Computed values

With HSE06, we obtain for KCeNbO5 (C2/c, #15) a computed band gap of 3.99 eV.
With r2SCAN, we obtain for TiW3 (R-3m) a ρ of 15.73 g/cm³, an E_hull (compound itself excluded from the hull) of 64 meV atom⁻¹, a cohesion energy of 7.17 eV per atom and a DOS at the Fermi level of 0.90 per eV per atom.
With PBEsol, we obtain for Ta4NbCN4 (P3m1, #156) an average volume per atom of 10.7 Å3/atom.
Calculations on Hf2Mn3Ni (R-3m, #166) with GAM (remark: doubtful: it includes the strain energy of another functional's geometry) yield a ΔH_f of 0.03 eV per atom.